Computed values

Q: What does PBE+D3(BJ) give for H2CdO2 [P-3m1] (-1.6% biaxial strain in the (0001) plane) (remark: doubtful)?
A: The shortest H nearest-neighbour distance is 0.983 Å and the largest H–ligand distance in the first coordination shell is 0.983 Å.